DFT results

TiPtZn2 [#225] by r²SCAN => conventional cell volume (Z = 4) 229.6 Å³
Zr6VTe2 [P-62m] by LDA => unit cell volume 184.6 Å³, number of formula units Z 1
BaMg2FeTe4Br [#140] by GGA-PBE => volume of the conventional unit cell (36 atoms) 1045 Å³
BaRhAl6 [#123] by rSCAN => volume of the unit cell (Z = 1) 163.9 Å³